Calculated properties

ScInS3 [Cmc21], S vacancy, site 4a at 0 0.27 0.27 / DD-RSH-CAM (remark: further charges may be stable) / ε(+2/0) − Ev 1.67 eV / Ec − ε(+2/0) 1.54 eV
MgCdSi2As4 [I-4], Sm on Cd's site / HSE06 (remark: 4f levels left out) / ε(+1/0) − Ev 1.72 eV / Ec − ε(+1/0) 0.16 eV
ordered Mg₀.₄Zn₀.₆Se₀.₂S₀.₈ [I4̄m2], missing Zn atom (v_Zn), site 2a at 0 0 0 / HSE06 (remark: further charges may be stable) / ε(+4/+2) − Ev 0.05 eV / Ec − ε(+4/+2) 3.48 eV / ε(+2/0) − Ev 0.84 eV / Ec − ε(+2/0) 2.69 eV / ε(0/-2) − Ev 1.29 eV / Ec − ε(0/-2) 2.24 eV
Al2SiO5 [Pnnm], B on Si's site / HSE06 / ε(+1/0) − Ev 1.02 eV / Ec − ε(+1/0) 5.80 eV / ε(0/-1) − Ev 1.24 eV / Ec − ε(0/-1) 5.59 eV
CdMg₂Te₃ [Cc], missing Cd atom (v_Cd) / HSE06 (remark: further charges may be stable) / ε(+2/0) − Ev 0.65 eV / Ec − ε(+2/0) 2.06 eV / ε(0/-1) − Ev 0.83 eV / Ec − ε(0/-1) 1.88 eV / ε(-1/-2) − Ev 1.01 eV / Ec − ε(-1/-2) 1.70 eV
cubic Sc2O3 [Ia-3], F on O's site next to N on O's site / r2SCAN (remark: the host may rearrange around F_O–N_O(+5)) / ε(+5/+3) − Ev 0.16 eV
Al₂SiTe [I4̄2d], Ti substituting for Al (Ti_Al) / r2SCAN+rVV10 with HSE06 band edges / ε(+1/0) − Ev 0.63 eV / Ec − ε(+1/0) 0.95 eV / ε(0/-1) − Ev 1.27 eV / Ec − ε(0/-1) 0.31 eV
4H-carborundum, B substituting for C paired with a native C interstitial (B_C–Cᵢ) / r2SCAN (remark: B_C–C_i(+1) has rearranged away from the named sites) / ε(+1/-1) − Ev 2.18 eV
chalcopyrite SnMgP₂, missing Sn atom (v_Sn) / r2SCAN with HSE06 band edges (remark: further charges may be stable) / ε(+2/+1) − Ev 0.49 eV / Ec − ε(+2/+1) 1.61 eV / ε(+1/0) − Ev 0.59 eV / Ec − ε(+1/0) 1.51 eV / ε(0/-2) − Ev 2.04 eV / Ec − ε(0/-2) 0.06 eV
Hg₂MgSe₃ [Imm2], Se-on-Hg antisite defect (Se_Hg) / HSE06 (remark: further charges may be stable) / ε(+2/+1) − Ev 0.23 eV / Ec − ε(+2/+1) 0.74 eV / ε(+1/0) − Ev 0.40 eV / Ec − ε(+1/0) 0.57 eV
In₂GeS₄ [Pnma], H interstitial (Hᵢ) / HSE06 / ε(+1/-1) − Ev 1.16 eV / Ec − ε(+1/-1) 0.14 eV
Zn₂SrAs₂ [P3̄m1], Li substituting for Zn (Li_Zn) / r2SCAN with HSE06 band edges / ε(0/-1) − Ev 0.01 eV / Ec − ε(0/-1) 1.13 eV
C₁₇H₁₆N₂ [P1̄], Si substituting for N (Si_N), site 2i at 0.17 0.87 0.19 / HSE06 / ε(+1/0) − Ev 0.43 eV / Ec − ε(+1/0) 3.15 eV / ε(0/-1) − Ev 2.38 eV / Ec − ε(0/-1) 1.20 eV
SrSi₇N₁₀ [Pc], native Si interstitial (Siᵢ) / DD-RSH-CAM / ε(+1/0) − Ev 4.33 eV / Ec − ε(+1/0) 2.00 eV / ε(0/-2) − Ev 5.10 eV / Ec − ε(0/-2) 1.23 eV / ε(-2/-4) − Ev 5.62 eV / Ec − ε(-2/-4) 0.71 eV
CaWO4 [I41/a], interstitial H / r2SCAN with HSE06 band edges (remark: further charges may be stable) / ε(+1/-1) − Ev 4.18 eV / Ec − ε(+1/-1) 1.50 eV
ordered ZnSe₀.₅S₀.₅ [P3m1], native Se interstitial (Seᵢ) / HSE06 / ε(+2/+1) − Ev 0.13 eV / Ec − ε(+2/+1) 2.53 eV / ε(+1/0) − Ev 0.45 eV / Ec − ε(+1/0) 2.21 eV / ε(0/-2) − Ev 2.51 eV / Ec − ε(0/-2) 0.15 eV
Sc2Mo3O12 [Pbcn], V on Sc's site / r2SCAN with HSE06 band edges (remark: further charges may be stable) / ε(+2/+1) − Ev 1.92 eV / Ec − ε(+2/+1) 3.23 eV / ε(+1/0) − Ev 2.79 eV / Ec − ε(+1/0) 2.35 eV / ε(0/-1) − Ev 4.06 eV / Ec − ε(0/-1) 1.08 eV
ordered Mg₀.₇₅Cd₀.₂₅Te [P4̄3m], missing Mg atom (v_Mg) / HSE06 (remark: further charges may be stable) / ε(+2/0) − Ev 0.63 eV / Ec − ε(+2/0) 2.12 eV / ε(0/-2) − Ev 1.06 eV / Ec − ε(0/-2) 1.70 eV
Ga₂Si₂O₇ [P2₁/c], Mg substituting for Ga (Mg_Ga) / HSE06 (remark: further charges may be stable) / ε(0/-1) − Ev 1.40 eV / Ec − ε(0/-1) 4.43 eV
Rb2NaAl6F21 [C2], Ba on Rb's site / r2SCAN with HSE06 band edges (remark: further charges may be stable; By its imaginary polar vibration the perfect crystal would distort at 0 K, and these numbers are for the undistorted form) / ε(+1/0) − Ev 8.31 eV / Ec − ε(+1/0) 1.25 eV
Ca5Si2O8(CO3) [P21/c], Ca vacancy, site 4e at 0.33 0.01 0.13 / r2SCAN with HSE06 band edges (remark: further charges may be stable) / ε(-1/-2) − Ev 1.79 eV / Ec − ε(-1/-2) 4.60 eV
GaAgSiS₄ [I4̄], missing Ag atom (v_Ag) / HSE06 (remark: further charges may be stable) / ε(+1/0) − Ev 0.06 eV / Ec − ε(+1/0) 3.50 eV / ε(0/-1) − Ev 0.09 eV / Ec − ε(0/-1) 3.47 eV
amorphous O₆₀Zn₂₀Sn₂₀, Cl substituting for O (Cl_O), mean over sites / HSE06 (remark: this method failed its lab check; a learned potential made the glass; only 3 of 6 sites gave a value; often metastable; the carrier often lies away from the defect) / ε(+1/0) − Ev 3.04 eV / Ec − ε(+1/0) -0.51 eV
monoclinic zirconium oxide, Ta interstitial (Taᵢ) / HSE06 (remark: further charges may be stable) / ε(+5/+4) − Ev 2.24 eV / Ec − ε(+5/+4) 3.02 eV / ε(+4/+3) − Ev 3.04 eV / Ec − ε(+4/+3) 2.21 eV / ε(+3/+2) − Ev 3.36 eV / Ec − ε(+3/+2) 1.89 eV
SnZnBaS₄ [Fdd2], Al substituting for Sn (Al_Sn), site 16b at 0.07 0.38 0.29 / r2SCAN+rVV10 with HSE06 band edges (remark: further charges may be stable) / ε(+1/-1) − Ev 0.73 eV / Ec − ε(+1/-1) 2.69 eV
rhombohedral tetraboron carbide [R3̄m], N substituting for C (N_C), site 6c at 0 0 0.11 / DD-RSH-CAM / ε(+1/0) − Ev 1.53 eV / Ec − ε(+1/0) 1.14 eV / ε(0/-1) − Ev 2.59 eV / Ec − ε(0/-1) 0.08 eV
beta-gallia, Be substituting for Ga paired with N substituting for O (Be_Ga–N_O) / PBE0 (remark: Be_Ga–N_O(+2) has rearranged away from the named sites; the host may rearrange around Be_Ga–N_O(+2); Be_Ga–N_O(+1) is lower with its parts further apart) / ε(+2/+1) − Ev 2.00 eV
zinc(II) oxide, Cu substituting for Zn paired with N substituting for O (Cu_Zn–N_O) / PBE0 / ε(+3/+2) − Ev 0.93 eV / ε(+2/0) − Ev 1.13 eV / ε(0/-1) − Ev 1.88 eV
platinum(IV) fluoride [Fdd2], native F interstitial (Fᵢ) / DD-RSH-CAM / ε(0/-1) − Ev 3.37 eV / Ec − ε(0/-1) 2.65 eV
lithium hexafluorogermanate [P4₂/mnm], Sb substituting for Ge (Sb_Ge) / HSE06 / ε(+1/0) − Ev 5.51 eV / Ec − ε(+1/0) 3.30 eV / ε(0/-1) − Ev 5.71 eV / Ec − ε(0/-1) 3.10 eV
Cu₂AgPS₄ [Pmn2₁], H interstitial (Hᵢ) / r2SCAN with HSE06 band edges / ε(+1/-1) − Ev 1.00 eV / Ec − ε(+1/-1) 1.42 eV
NbAg₃Se₂S₂ [Cmm2], H interstitial (Hᵢ) / r2SCAN+rVV10 with HSE06 band edges / ε(+1/0) − Ev 1.05 eV / Ec − ε(+1/0) 1.23 eV / ε(0/-1) − Ev 1.35 eV / Ec − ε(0/-1) 0.93 eV